First-principles data

Zr2Ir3Ga (space group P63/mmc, no. 194) by r²SCAN => mean atomic volume 16.6 A^3/atom
cubic LiZn(100) on a β-Mo2N(001) substrate by r2SCAN+rVV10 => work of separation (WoS) 3.15 J/m2, minimum distance across the interface d_min 1.91 Å, work function of the film minus that of the substrate -0.37 eV
Ba2CeGaS5 (space group Cmc21, no. 36) by r2SCAN+rVV10 => a-axis hole effective mass 23 m0
21H-silicon carbide by r²SCAN => stiffness coefficient c11 523 GPa, stiffness coefficient c12 110 GPa, stiffness coefficient c13 51.9 GPa, stiffness coefficient c33 575 GPa, stiffness coefficient c44 175 GPa, stiffness coefficient c14 7.9 GPa
KAuSn3 (space group I4mm) by r²SCAN => Vzz at the K nucleus 0.72 ×10²¹ V/m², asymmetry parameter of the electric field gradient at K 0.00, absolute value of eQV_zz/h at the potassium nucleus 1.05 MHz, frequency of the uppermost K NQR line 0.526 MHz
TbFe(CN)6·4H2O (space group Cmcm, no. 63) by r2SCAN+rVV10 => electron effective mass for density of states calculations 4.8 m0, 300 K effective density of conduction-band states NC 2.7e+20 cm⁻³, energy distance to the next-lowest conduction band with the same spin orientation 3.34 eV, effective mass of holes 6.3 m0, mh* (DOS) 5.3 m0, Nv at room temperature 3.1e+20 cm⁻³
C8H8Cl2CoN4S2 (space group C2/c, no. 15) by r2SCAN+rVV10 => absolute value of eQV_zz/h at the sulfur nucleus 31.5 MHz, frequency of the uppermost S NQR line 17.1 MHz, Vzz at the Cl nucleus 8.06 ×10²¹ V/m², asymmetry parameter of the electric field gradient at Cl 0.45, absolute value of eQV_zz/h at the chlorine nucleus 15.9 MHz, frequency of the uppermost Cl NQR line 8.23 MHz
tetragonal tungsten trioxide (space group P4/nmm, no. 129), neutral oxygen vacancy, site 2c at 0.25 0.25 0.51, O-rich by r²SCAN (remark: Another defect let the crystal relax to a form that is 6 meV per atom lower, so the crystal is unstable at 0 K, and these numbers are for the undistorted form) => defect formation enthalpy ΔHf 2.18 eV